Simulation summary

crystal & space group & theory & result \\
\hline
C10H10Cl4N4Zn & C2/c & r2SCAN+rVV10 & n-type DOS effective mass 4.1 m0; effective DOS Nc (T = 300 K) 2.1e+20 cm⁻³; ΔE to next CB 0.15 eV; mh* 23 m0; hole DOS mass mdh 15 m0; effective density of states in the valence band at room temperature 1.4e+21 cm⁻³ \\
KNa2LiFe2Ti2Si8O24 & Cc & r2SCAN+U & n-type DOS effective mass 22 m0; effective DOS Nc (T = 300 K) 2.6e+21 cm⁻³; gap to the next-higher conduction band in the same spin channel 0.00 eV; spin splitting between the conduction band edges 0.02 eV; hole DOS mass mdh 17 m0; effective density of states in the valence band at room temperature 1.8e+21 cm⁻³ \\
monoclinic SrFeP₂O₇ & P2₁/c & r2SCAN+U & n-type DOS effective mass 28 m0; effective DOS Nc (T = 300 K) 3.7e+21 cm⁻³; gap to the next-higher conduction band in the same spin channel 0.00 eV; mh* 47 m0; hole DOS mass mdh 19 m0; effective density of states in the valence band at room temperature 2.1e+21 cm⁻³ \\
C13H8CuN4O6 & P-1 & r2SCAN+rVV10 & n-type DOS effective mass 13 m0; effective DOS Nc (T = 300 K) 1.2e+21 cm⁻³; gap to the next-higher conduction band in the same spin channel 0.00 eV; spin splitting between the conduction band edges 0.11 eV; mh* 10 m0; hole DOS mass mdh 10 m0 \\
SrGe(BO3)2 & R-3 & r²SCAN & n-type DOS effective mass 1.9 m0; effective DOS Nc (T = 300 K) 6.5e+19 cm⁻³; ΔE to next CB 1.77 eV; mh* 4.3 m0; hole DOS mass mdh 13 m0; effective density of states in the valence band at room temperature 1.1e+21 cm⁻³ \\
triclinic C₁₃H₁₀CuN₂O₆ & P-1 & r2SCAN+rVV10 & n-type DOS effective mass 15 m0; effective DOS Nc (T = 300 K) 1.4e+21 cm⁻³; gap to the next-higher conduction band in the same spin channel 0.01 eV; spin splitting between the conduction band edges 0.47 eV; mh* 17 m0; hole DOS mass mdh 7.5 m0 \\
orthorhombic Na₂(H₂SeO₃)(SeO₄)·H₂O & Cmc2₁ & r²SCAN & n-type DOS effective mass 4.9 m0; effective DOS Nc (T = 300 K) 2.7e+20 cm⁻³; ΔE to next CB 0.27 eV; mh* 3.9 m0; hole DOS mass mdh 5.7 m0; effective density of states in the valence band at room temperature 3.4e+20 cm⁻³ \\
tetragonal Sr₃MnFeO₇ & I4mm & r2SCAN+U & n-type DOS effective mass 1.5 m0; effective DOS Nc (T = 300 K) 4.6e+19 cm⁻³; gap to the next-higher conduction band in the same spin channel 0.14 eV; spin splitting between the conduction band edges 0.22 eV; mh* 0.51 m0; hole DOS mass mdh 1.4 m0 \\
orthorhombic AgInF₅ & Immm & r²SCAN & n-type DOS effective mass 3.4 m0; effective DOS Nc (T = 300 K) 1.6e+20 cm⁻³; gap to the next-higher conduction band in the same spin channel 4.77 eV; mh* 3.5 m0; hole DOS mass mdh 13 m0; effective density of states in the valence band at room temperature 1.1e+21 cm⁻³ \\
orthorhombic SrGdCuTe₂S & Cmcm & r2SCAN+rVV10 & n-type DOS effective mass 0.55 m0; effective DOS Nc (T = 300 K) 1e+19 cm⁻³; gap to the next-higher conduction band in the same spin channel 0.59 eV; mh* 0.45 m0; hole DOS mass mdh 0.96 m0; effective density of states in the valence band at room temperature 2.4e+19 cm⁻³ \\
triclinic KNa₂BaFeTi₃Si₄O₁₈ & P1 & r2SCAN+U & n-type DOS effective mass 27 m0; effective DOS Nc (T = 300 K) 3.6e+21 cm⁻³; gap to the next-higher conduction band in the same spin channel 0.02 eV; mh* 15 m0; hole DOS mass mdh 11 m0; effective density of states in the valence band at room temperature 8.8e+20 cm⁻³ \\
UOAt & P4/nmm & r2SCAN+rVV10 & n-type DOS effective mass 1.2 m0; effective DOS Nc (T = 300 K) 3.2e+19 cm⁻³; gap to the next-higher conduction band in the same spin channel 0.04 eV; spin splitting between the conduction band edges 0.31 eV; mh* 3.8 m0; hole DOS mass mdh 3.9 m0 \\